| Compound | Symmetry | System | Method | Remark | Result |
|---|---|---|---|---|---|
| ZrCo2Ge2 | I4/mmm | - | r²SCAN | - | unscreened free-carrier plasma energy ħω_p 3.49 eV; energy of the lowest-lying plasmon 18.55 eV; α_s (opaque sample) 48 %; daylight transmission at 10 nm thickness 29 %; mean ε2 over 800–2500 nm (interband only, no Drude term) 31 |
| glassy Si79N16H5 (ρ = 2.418 g/cm³) | - | - | r2SCAN+rVV10 | a learned potential made the glass; this method failed its lab check; its conductivities tend to be low | κ_AF at 600 K 0.819 W/(m K) |
| pyrite-type PdAs2 | - | electrons as charge carriers | HSE06 + SOC | - | S (600 K, doping 1e+18 cm⁻³) 25 μV K⁻¹; S (600 K, doping 1e+19 cm⁻³) 24 μV K⁻¹; S (600 K, doping 1e+20 cm⁻³) 17 μV K⁻¹; S (600 K, doping 1e+21 cm⁻³) -44 μV K⁻¹ |
| GaW4S8 | F-43m | - | r²SCAN | - | D(E_F) with spin-orbit interaction 0.56 per eV per atom |
| ordered Ba0.5Ca0.5Ga2O4 | Imm2 | (010) surface, Ga2O3-terminated, with Ga2O3 beneath, from the bulk band edges | r²SCAN | - | E_vac − E_VBM 7.0 eV |
| InB3As2Sb2 | P-4m2 | - | r2SCAN+SOC | - | atomic volume 19 Å³ per atom |
| Ba2SbO2SI | P21/m | Mössbauer signal from 121Sb nuclei | r2SCAN+rVV10 | - | Sb Mössbauer shift δ (w.r.t. InSb) -0.98 mm/s; quadrupolar coupling constant at the Sb nucleus 14.31 mm/s; Sb-site V_zz -32.6 ×10²¹ V/m²; electric field gradient asymmetry η at the antimony nucleus 0.06 |
| Co2Ti4N3 | P4/mmm | - | GGA-PBEsol | - | formation enthalpy -1.4 eV atom⁻¹ |
| Ga0.1875In0.8125As/In0.25Al0.75As0.75Sb0.25 heterojunction (substrate: InAs(001)) | - | - | HSE06 + SOC | - | barrier height for electrons going from Ga0.1875In0.8125As to In0.25Al0.75As0.75Sb0.25 0.955 eV; barrier height for holes going from Ga0.1875In0.8125As to In0.25Al0.75As0.75Sb0.25 0.0167 eV; computed band gap of Ga0.1875In0.8125As 0.262 eV; computed band gap of In0.25Al0.75As0.75Sb0.25 1.23 eV |
| WMo2Te4Se2 | P3m1 | - | r2SCAN+rVV10 shifted to the HSE06 gap | - | ordinary refractive index at 589 nm 4.92; refractive index n in the crystallographic c direction at λ = 589 nm 3.66 |
| TbPt2Ge2 | P4/nmm | - | r²SCAN | - | atomic volume 18 Å³ per atom |
| K2LiTaSe4 | Fddd | - | r2SCAN+rVV10 | - | distance to the convex hull 0.0 meV per atom; cohesive energy 4.10 eV atom⁻¹; crystallographic density D_x 4.05 g/cm3; SOC-corrected formation energy -1.275 eV atom⁻¹ |
| RhPdBi4 | P4/mmm | (101) surface, thickness t = 3.9 Å | HSE12s | - | computed band-gap energy 0.0 eV |
| NaInO2 | R-3m | - | r²SCAN | - | clamped-ion dielectric permittivity ε(∞) 3.58; ε_0 − ε_∞ 6.13; refractive index (RI) 1.89; refractive index anisotropy (Δn) 0.216; electronic zero-frequency reflectivity R(0) 0.095; electronic polarizability α_e 5.46 Å³ per formula unit |
| C6H12CuN2O4 | P21/c | - | r2SCAN+rVV10 | - | average N Bader charge -1.11 e; average H Bader charge 0.12 e; average Cu Bader charge 1.16 e; average C Bader charge 0.78 e; average O Bader charge -1.25 e |
| BaB6 | Pm-3m | - | RPBE | - | C33 368 GPa; C44 100 GPa; C66 100 GPa |
| Dy2O3 | P-3m1 | - | r²SCAN | - | Dy phonon band center 143 cm^-1; O phonon band center 409 cm^-1 |
| V3B4 | Immm | - | r²SCAN | - | incompressibility 292 GPa |
| Na2HPO3 | P21/c | electrons as charge carriers | HSE06 + SOC | - | S (600 K, doping 1e+18 cm⁻³) -670 μV K⁻¹; S (600 K, doping 1e+19 cm⁻³) -471 μV K⁻¹; S (600 K, doping 1e+20 cm⁻³) -275 μV K⁻¹; S (600 K, doping 1e+21 cm⁻³) -91 μV K⁻¹ |
| ordered Sn0.5Si4.5C | P3m1 | - | HSE | doubtful: it includes the strain energy of another functional's geometry | formation enthalpy 0.7 eV atom⁻¹ |
| Cd2Zn4S3Se3 | P3m1 | - | GGA-PBEsol | without LO-TO splitting | highest phonon wavenumber at q = 0 (without LO–TO splitting) 320 cm^-1 |
| BaAgAl2 | R-3m | - | LDA+SOC | - | atomic volume 25 Å³ per atom |
| BaBiBS4 | C2/m | (20-1) surface, Ba-terminated, with S beneath, from the bulk band edges | HSE | - | E_vac − E_CBM 2.7 eV |
| Sc3Mg13 | Amm2 | - | r²SCAN | - | CIE 1976 lightness 86; a* coordinate in CIELAB color space 0.00; colour coordinate b* 4; chroma in the CIE L*a*b* colour space 4 |